Q: What does r2SCAN+rVV10 give for CsTbZnSe3 (space group Cmcm) (remark: 4f levels left out)?
A: The calculated least direct gap is 2.55 eV.

Q: What does r2SCAN meta-GGA give for MgZn2BeO4 (space group I-42m)?
A: The calculated least direct gap is 2.76 eV.

Q: What does HSE06 hybrid DFT give for SnNbCl6 (space group C2/m)?
A: The calculated least direct gap is 1.26 eV.

Task: estimate the HSE06 hybrid DFT result for MgTiNi2Bi2 (space group I-42d).
Answer: calculated least direct gap 0.47 eV, calculated band gap with spin-orbit coupling 0.43 eV and calculated least direct gap with spin-orbit coupling 0.47 eV

Q: What does HSE06 hybrid DFT give for Ba2CoB6O12 (space group R-3)?
A: The calculated least direct gap is 4.94 eV.

Task: estimate the r2SCAN meta-GGA result for Ra3Hf2O7 (space group I4/mmm).
Answer: calculated least direct gap 4.23 eV and calculated band gap with spin-orbit coupling 4.07 eV

Task: estimate the HSE06 hybrid DFT result for SrNb2O4 (space group Pbcm).
Answer: calculated least direct gap 2.20 eV, density 6.05 g/cm³ and energy above competing phases -49 meV/atom

Task: estimate the HSE06 hybrid DFT result for C3H10NO5P (space group P2_1/c).
Answer: calculated least direct gap 6.74 eV and calculated band gap with spin-orbit coupling 6.72 eV

Task: estimate the HSE06 hybrid DFT result for C7H10N2O2 (space group P-1).
Answer: calculated least direct gap 4.65 eV and calculated band gap with spin-orbit coupling 4.62 eV

Q: What does r2SCAN meta-GGA give for Ba4Pu3O10 (space group I4/mmm)?
A: The calculated least direct gap is 1.13 eV.

Task: estimate the HSE06 hybrid DFT result for Cs2CaCrBr6 (space group C2/m).
Answer: calculated least direct gap 2.96 eV

Task: estimate the HSE06 hybrid DFT result for K5PtAuO2 (space group P4/mmm).
Answer: calculated least direct gap 0.81 eV, calculated band gap with spin-orbit coupling 0.51 eV and calculated least direct gap with spin-orbit coupling 0.54 eV

Task: estimate the HSE06 hybrid DFT result for KV2Br6 (space group C2/m).
Answer: calculated least direct gap 1.13 eV

Task: estimate the r2SCAN+U+rVV10 result for CrF3·3H2O (space group R3m).
Answer: calculated least direct gap 4.11 eV

Q: What does HSE06 hybrid DFT give for Sr2CuF6 (space group I4/mmm)?
A: The calculated least direct gap is 4.24 eV.

Q: What does HSE06 hybrid DFT give for C12H10N2S2Sn (space group P-1)?
A: The calculated least direct gap is 2.81 eV, the calculated band gap with spin-orbit coupling is 2.74 eV and the calculated least direct gap with spin-orbit coupling is 2.81 eV.

Q: What does HSE06 hybrid DFT give for In2UCl4F2 (space group C2/m)?
A: The calculated least direct gap is 3.42 eV.

Task: estimate the HSE06 hybrid DFT result for Ca6PS4 (space group Cmcm).
Answer: calculated least direct gap 0.27 eV

Task: estimate the HSE06 hybrid DFT result for AlPSe4 (space group I222).
Answer: calculated least direct gap 2.40 eV and calculated band gap with spin-orbit coupling 2.20 eV

Task: estimate the HSE06 hybrid DFT result for Ag2HgSiS4 (space group I-42m).
Answer: calculated least direct gap 1.74 eV, density 5.26 g/cm³ and energy above competing phases 11 meV/atom

Q: What does HSE06 hybrid DFT give for LiNbO3-type zinc metagermanate (space group R3c)?
A: The calculated least direct gap is 3.62 eV and the calculated band gap with spin-orbit coupling is 3.61 eV.

Q: What does HSE06 hybrid DFT give for SrI2·2H2O (space group C2/c)?
A: The calculated least direct gap is 4.44 eV, the calculated band gap with spin-orbit coupling is 4.16 eV and the calculated least direct gap with spin-orbit coupling is 4.22 eV.

Task: estimate the HSE06 hybrid DFT result for KBaI2Br (space group Cmcm).
Answer: calculated least direct gap 4.62 eV, calculated band gap with spin-orbit coupling 4.25 eV and calculated least direct gap with spin-orbit coupling 4.49 eV

Q: What does HSE06 hybrid DFT give for MgAl2SiN4 (space group Pmn21)?
A: The calculated least direct gap is 5.66 eV.